1. Gd₂MnFe₂ (Immm), at 2.5 GPa: PBEsol distance from gadolinium to the furthest atom in its first coordination sphere 3.268 angstrom, volumetric change -2.205 %